Simulation summary

Within OFR2, Co2Cu3NiAl6 [Pm] is found to have a density of states within about 0.4 eV of the Fermi energy of 0.386 states/eV per atom.
Within r²SCAN+SOC, HfW2 [P63/mmc, No. 194] is found to have a density of states within about 0.4 eV of the Fermi energy of 0.498 states/eV per atom.
Within HSE, Ta2Mn3Au [P63/mmc, No. 194] is found to have a density of states within about 0.4 eV of the Fermi energy of 0.538 states/eV per atom.
Within GGA-PBEsol, In4SiS3 [Fmmm, No. 69] is found to have a density of states within about 0.4 eV of the Fermi energy of 0.249 states/eV per atom.
Within GGA-PBEsol, Cu2Cr3VS8 [R-3m, No. 166] is found to have a density of states within about 0.4 eV of the Fermi energy of 0.501 states/eV per atom, a spin polarisation of the electronic states near the Fermi level of 76.37 %, a G_Hill of 36.49 GPa, a polycrystalline Young's modulus (Hill) of 98.14 GPa, a C11 of 164.2 GPa and a C12 of 83.89 GPa.
Within r²SCAN+rVV10, NbPt [Pmma, No. 51] is found to have a density of states within about 0.4 eV of the Fermi energy of 0.786 states/eV per atom.
Within HSE12s, AlB2-type VB2 [P6/mmm] is found to have a density of states within about 0.4 eV of the Fermi energy of 0.285 states/eV per atom.
Zr4RuN2 [Cmcm, No. 63] was studied in r²SCAN+SOC, where its density of states within about 0.4 eV of the Fermi energy equals 0.453 states/eV per atom.
Within r²SCAN, the Pb_{La} defect in low-temperature orthorhombic La2NiO4 (Pb doping level: 12.5%) is found to have a density of states within about 0.4 eV of the Fermi energy of 0.045 states/eV per atom and a spin polarisation of the electronic states near the Fermi level of 95.51 %.
Within GGA-PBEsol, Zr4CoRh5Sn4 [Pm] (remark: doubtful: the average over energy may be far from the value at the Fermi level itself, and can even change the other way) is found to have a density of states within about 0.4 eV of the Fermi energy of 0.621 states/eV per atom.
The Zn_{Co} defect (site 1 of 2) in G-phase Ti6Co7Al16 (1 out of 7) was studied in rMS-RPBEl, where its density of states within about 0.4 eV of the Fermi energy equals 0.527 states/eV per atom.
Within r²SCAN, Pb substituting for Sb (site 2 of 3) in La2MnPd3Sb4 [C222] (1 in 12) (remark: not the ground state) is found to have a density of states within about 0.4 eV of the Fermi energy of 0.382 states/eV per atom, a spin polarisation of the electronic states near the Fermi level of -7.38 %, a total spin moment per cell of 13.61 μ_B and a highest spin moment of any atom of 4.202 μ_B.
Within GGA-PBEsol, WB2 [R-3m, No. 166] is found to have a density of states within about 0.4 eV of the Fermi energy of 0.276 states/eV per atom.
ordered Hf2OsAl1.5In1.5 [P-6m2, No. 187] (superlattice period 1 + 1) was studied in HISS, where its density of states within about 0.4 eV of the Fermi energy equals 0.457 states/eV per atom.
Ti2Co3NiAl10 [Amm2] (+0.8% uniaxial strain along [010]) was studied in HSE, where its density of states within about 0.4 eV of the Fermi energy equals 0.289 states/eV per atom, its strain energy equals 0.736 meV per atom and its uniaxial stress σ (positive in tension) equals 2.120 GPa.
Within r²SCAN, the Fe_{Mn} defect in ordered Zr0.5Ti1.5Mn [P4/mmm, No. 123] (1 out of 8) is found to have a density of states within about 0.4 eV of the Fermi energy of 0.974 states/eV per atom.
Within HSE, the Va_{Si}⁰ defect (site 1 of 3) in ordered WGe0.5Si1.5 [P21/m, No. 11] (supercell size: 24 atoms) is found to have a density of states within about 0.4 eV of the Fermi energy of 0.287 states/eV per atom.
Within HSE, the Va_{Mg}⁰ defect in MgTiPd [P4/nmm, No. 129] (supercell size: 54 atoms) is found to have a density of states within about 0.4 eV of the Fermi energy of 0.395 states/eV per atom.
Ni5Cu4Sn2Sb [P3m1] was studied in DFT-LDA, where its density of states within about 0.4 eV of the Fermi energy equals 0.563 states/eV per atom.
Within r²SCAN, a neutral Ca-on-Pd antisite (site 2 of 3) in Ca2Pd4CuAs3 [P-4m2] (30-atom cell) is found to have a density of states within about 0.4 eV of the Fermi energy of 0.379 states/eV per atom.
Within HSE06+D3(BJ), the Se_{Si} defect in 1T-SiTe2 [P-3m1, No. 164] (Se doping level: 25%) is found to have a density of states within about 0.4 eV of the Fermi energy of 0.265 states/eV per atom.
Within GGA-PBEsol, CuRuNb2 [P4/mmm] is found to have a density of states within about 0.4 eV of the Fermi energy of 0.949 states/eV per atom.
Within r²SCAN, Al substituting for Si (site 1 of 6) in PdNi2Si3 [P4mm] (1 in 24) is found to have a density of states within about 0.4 eV of the Fermi energy of 0.256 states/eV per atom.
Within GGA-PBEsol, a neutral Ba vacancy (site 1 of 3) in Ba5Ga2Sb [Fmmm] (32-atom cell) is found to have a density of states within about 0.4 eV of the Fermi energy of 0.946 states/eV per atom.